DFT results

Task: estimate the r2SCAN+rVV10 result for SrCaZnSbAs in Cmc21.
Answer: energy above hull 73 meV/atom, cohesive energy 3.37 eV/atom, density 4.70 g/cm³ and formation energy with spin-orbit coupling -1.027 eV/atom

Q: What does r2SCAN+rVV10 give for C8H8Ag2CoN6O11 in P-1?
A: The energy above hull is 182 meV/atom, the cohesive energy is 4.86 eV/atom and the density is 2.94 g/cm³.

Q: What does r2SCAN+rVV10 give for AgCu(NH3)4(SCN)3 in C2/m?
A: The energy above hull is 93 meV/atom, the cohesive energy is 3.93 eV/atom and the density is 2.26 g/cm³.

Q: What does r2SCAN+U give for RbMnF4 in P21/c?
A: The energy above hull is 0.0 meV/atom and the density is 3.90 g/cm³.